Simulation summary

| Crystal | Symmetry | Case | Theory | Result |
|---|---|---|---|---|
| hafnium tantalum oxide (HfTa15O35) | Amm2, #38 | wavelength: 633, thickness: 10 | r²SCAN | a* 30; CIELAB b* 11; C* (CIE L*C*h) 32; total solar absorptance of a smooth, flat surface 56 %; daylight transmittance at a film thickness of 10 nm 88 %; width of the spectral range with hyperbolic behavior 1.34 eV |
| lithium indium sulfide (Li16In2S7) | I4/mmm, #139 | wavelength: 633, thickness: 10 | r²SCAN | a* 14; CIELAB b* 27; C* (CIE L*C*h) 30; total solar absorptance of a smooth, flat surface 64 %; daylight transmittance at a film thickness of 10 nm 84 %; width of the spectral range with hyperbolic behavior 0.95 eV |
| mercury tantalum chloride (Hg4TaCl6) | Pm, #6 | wavelength: 633, thickness: 10 | r²SCAN+rVV10 | a* 9; CIELAB b* 14; C* (CIE L*C*h) 16; total solar absorptance of a smooth, flat surface 59 %; daylight transmittance at a film thickness of 10 nm 74 %; width of the spectral range with hyperbolic behavior 1.90 eV |
| intermetallic CsRbAu | Cmcm, #63 | wavelength: 555, thickness: 200 | PBEsol | a* -1; CIELAB b* -1; C* (CIE L*C*h) 1; total solar absorptance of a smooth, flat surface 66 %; daylight transmittance at a film thickness of 200 nm 0.0 %; width of the spectral range with hyperbolic behavior 0.00 eV |
| calcium nickel germanide (Ca7NiGe) | P-6m2, #187 | wavelength: 633, thickness: 10 | PBEsol | a* -1; CIELAB b* 9; C* (CIE L*C*h) 9; total solar absorptance of a smooth, flat surface 31 %; daylight transmittance at a film thickness of 10 nm 60 %; width of the spectral range with hyperbolic behavior 0.00 eV |
| intermetallic LiCaAg | Pnma, #62 | wavelength: 350, thickness: 10 | PBEsol | a* -1; CIELAB b* 10; C* (CIE L*C*h) 10; total solar absorptance of a smooth, flat surface 24 %; daylight transmittance at a film thickness of 10 nm 53 %; width of the spectral range with hyperbolic behavior 0.00 eV |